Calculated properties

YNi₄Sn (#65) by MACE-MPA-0 (machine-learned potential) -> unit cell volume 184.9 Å³, number of atoms in the cell 12
wurtzite AlP (#186) by r2SCAN -> unit cell volume (4 atoms) 81.97 Å³
α-MnMoO₄ by PBE0 -> unit cell volume 693.1 Å³, number of atoms in the cell 48
NaSbO₃ (#70) by HSE06 -> unit cell volume (Z = 16) 1046 Å³, volume per atom 13.07 Å³
C (R-3m) by LDA -> unit cell volume (hexagonal axes, 12 atoms) 105.9 Å³, volume per atom 8.825 Å³
Ti3Pt2PdCu2Al (Amm2) by SevenNet-l3i5 (machine-learned potential) -> unit-cell volume 268.5 Å³, number of atoms in the cell 18
Nb13Rh3 (Amm2) by r2SCAN -> conventional cell volume 549.1 Å³, number of formula units Z 2, volume per atom 17.16 Å³
InSc₂Zr (#123) by SOGGA -> unit cell volume (4 atoms) 88.84 Å³
Ga₈SbBr₈Cl₇ (#5) by rev-vdW-DF2 -> unit-cell volume (Z = 2) 1469 Å³
Cs₂CdS₂ (#72) by LDA -> unit cell volume 642.0 Å³, number of atoms in the cell 20
Rb₂LiAs (#63) by PBEsol -> conventional cell volume (Z = 4) 527.6 Å³, volume per atom 32.98 Å³
NbVMoSi₂ (#65) by HISS -> unit cell volume 281.3 Å³, number of formula units Z 4
Bi₂HfN₂S₂ (#139) by PBEsol -> conventional cell volume (Z = 2) 255.5 Å³, volume per atom 18.25 Å³
Rb₂Cu₃AcF₁₂ (#166) by r2SCAN -> volume of the conventional unit cell (hexagonal axes, Z = 3) 814.3 Å³
MgCdHg2Se4 (R3m) by PBEsol -> volume of the unit cell (hexagonal axes) 674.5 Å³, number of atoms in the cell 24, volume per atom 28.10 Å³
Tl₂Ga₂SiSe₆ (#140) by r2SCAN+rVV10 -> volume of the unit cell 1195 Å³, number of atoms in the cell 44
ScZrPt₆ (#123) by r2SCAN -> unit-cell volume (Z = 1) 128.0 Å³, volume per atom 16.00 Å³
PdAu₅Cu₈ (#65) by EAM (force field) -> cell volume 394.3 Å³, number of formula units Z 2
AgYTe₂ (#122) by r2SCAN -> unit cell volume 594.2 Å³, number of atoms in the cell 16
CsY₂TlTe₄ (#187) by HSE06 -> unit-cell volume (Z = 1) 297.4 Å³
YAu₂Si₂ (#139) by PBEsol -> unit cell volume 180.0 Å³, number of atoms in the cell 10
Ba₂Sr₄Au₃Bi₃ (#139) by r2SCAN+rVV10 -> conventional cell volume 777.8 Å³, number of formula units Z 2
Li8Pb3 (R-3m) by r2SCAN -> cell volume (hexagonal axes, 33 atoms) 623.4 Å³
Sr3Al2O6 (I4/mmm) by r2SCAN -> unit cell volume 284.4 Å³, number of atoms in the cell 22, volume per atom 12.93 Å³